First-principles data

## CoTiW2S6 (space group Pmmn)
r2SCAN+rVV10 results
net moment per formula unit: 0.00 μB

## Y$_2$Fe$_3$Al (space group R$\bar{3}$m, rhombohedral)
r²SCAN results
net moment per formula unit: 0.00 μB

## Co8NiAg (space group P3m1)
PBEsol results
remark: another spin order may be lower
net moment per formula unit: 13.56 μB

## L12 LuPt3 (space group Pm-3m)
PBE+D3 results
net moment per formula unit: 0.00 μB

## Ba3TiS4F2 (space group P-1)
r²SCAN results
net moment per formula unit: 0.00 μB

## HfTaTi2O8 (space group Cmmm)
PBEsol results
remark: another spin order may be lower
net moment per formula unit: 0.94 μB

## K$_2$Mn(SO$_4$)$_2$·2H$_2$O (space group P$\bar{1}$, triclinic)
HSE06+D3 results
remark: D3 may have made this false; in its own antiferromagnetic order
net moment per formula unit: 0.00 μB

## Sc$_4$CoRh$_2$Au (space group R$\bar{3}$m, rhombohedral)
r²SCAN results
net moment per formula unit: 0.00 μB

## WCoNi$_6$ (space group P4/mmm, tetragonal)
HSE06 results
remark: another spin order may be lower
net moment per formula unit: 3.19 μB

## BaNbVO6 (space group Pmc21)
r2SCAN+rVV10 results
net moment per formula unit: 0.00 μB

## CaNiPF (space group P4/nmm, tetragonal)
r²SCAN results
net moment per formula unit: 0.00 μB

## BeSiO$_3$ (space group I$\bar{4}$2d, tetragonal)
r²SCAN results
net moment per formula unit: 0.00 μB

## Ba$_6$Co$_5$NbO$_{17}$ (space group R3m, rhombohedral)
r2SCAN+U results
remark: the magnetic order is undecided
net moment per formula unit: 10.00 μB

## CoPt$_3$ (space group Cmmm, orthorhombic)
r²SCAN results
net moment per formula unit: 2.65 μB

## AlPO$_4$ (space group P2$_1$, monoclinic)
r2SCAN+rVV10 results
net moment per formula unit: 0.00 μB

## AlHfSbO6 (space group P42nm)
r²SCAN results
net moment per formula unit: 0.00 μB